Within PBEsol, CsRbCaMgSb2 [Pm, No. 6] (superlattice, 2/2 stacking) is found to have a modulus of rigidity (Hill average) of 11.24 GPa, a VRH Young's modulus of 28.43 GPa, a VRH Poisson's ratio of 0.265, a polycrystalline longitudinal sound velocity of 3.004 km/s, a S-wave velocity of the polycrystalline material of 1.699 km/s and a Debye temperature ΘD from the average sound velocity of 168.2 K. HgGa2PbCl4 [C2/m, No. 12] was studied in PET-OMAD-S (machine-learned potential), where its modulus of rigidity (Hill average) equals 8.12 GPa, its VRH Young's modulus equals 21.58 GPa, its VRH Poisson's ratio equals 0.329, its polycrystalline longitudinal sound velocity equals 2.420 km/s, its S-wave velocity of the polycrystalline material equals 1.222 km/s and its Debye temperature ΘD from the average sound velocity equals 137.1 K. SiGe8C [R3m, No. 160] was studied in PET-OMAD-S (machine-learned potential), where its modulus of rigidity (Hill average) equals 42.60 GPa, its VRH Young's modulus equals 107.7 GPa, its second-order elastic constant C11 equals 132.7 GPa, its second-order elastic constant C12 equals 47.52 GPa, its second-order elastic constant C13 equals 40.94 GPa and its second-order elastic constant C33 equals 160.1 GPa. Ag3In3TeSe5 [Cm] was studied in PET-OMAD-S (machine-learned potential), where its modulus of rigidity (Hill average) equals 24.74 GPa, its VRH Young's modulus equals 65.53 GPa, its highest phonon frequency at q = 0 for the cell used in the calculation equals 160.8 1/cm, its enthalpy of mixing ΔH_mix from the R-3m end members AgInSe2 and AgInTe2 equals 6.897 meV atom⁻¹, its VRH Poisson's ratio equals 0.324 and its polycrystalline longitudinal sound velocity equals 3.600 km/s. Within r²SCAN, fluorite titanium dioxide [Fm-3m, No. 225] is found to have a modulus of rigidity (Hill average) of 96.26 GPa, a VRH Young's modulus of 258.6 GPa, a second-order elastic constant C11 of 656.4 GPa, a second-order elastic constant C12 of 84.65 GPa and a second-order elastic constant C44 of 36.60 GPa. Experiment gives TiO2 (phase not stated) a Young's modulus of 283 GPa (298 K, isotropic average from single-crystal elastic constants). Experiment gives TiO2 (rutile, P42/mnm) a shear modulus of 111 GPa. YAuAg [I4mm, No. 107] was studied in MACE-MPA-0 (machine-learned potential), where its modulus of rigidity (Hill average) equals 34.59 GPa, its VRH Young's modulus equals 91.35 GPa, its second-order elastic constant C11 equals 110.1 GPa, its second-order elastic constant C12 equals 66.18 GPa, its second-order elastic constant C13 equals 63.86 GPa and its second-order elastic constant C33 equals 167.0 GPa. Within SevenNet-0 (machine-learned potential), Li2RhO2F [P-3m1, No. 164] is found to have a modulus of rigidity (Hill average) of 23.21 GPa, a VRH Young's modulus of 64.43 GPa, a second-order elastic constant C11 of 164.8 GPa, a second-order elastic constant C12 of 114.5 GPa, a second-order elastic constant C13 of 53.07 GPa and a second-order elastic constant C33 of 124.6 GPa. Rb2Sc2Bi2S [I4/mmm, No. 139] was studied in PET-OMat-S (machine-learned potential), where its modulus of rigidity (Hill average) equals 14.64 GPa, its VRH Young's modulus equals 36.32 GPa, its second-order elastic constant C11 equals 82.71 GPa, its second-order elastic constant C12 equals 20.80 GPa, its second-order elastic constant C13 equals 5.75 GPa and its second-order elastic constant C33 equals 23.43 GPa.